Calculated properties

- BeMg3Se4 (I-42m), compare: mixture: PBE against the same mixture formation energy from competing phases (GGA-PBE) 35 meV per atom
- K2P2Pt (Cmcm), compare: mixture: PBE against the same mixture formation energy from competing phases (GGA-PBE) 16 meV per atom
- Hf2InNbO8 (P1), compare: mixture: PBE against the same mixture formation energy from competing phases (GGA-PBE) 37 meV per atom
- GeIrTh (Pnma), compare: mixture: PBE against the same mixture formation energy from competing phases (GGA-PBE) -16 meV per atom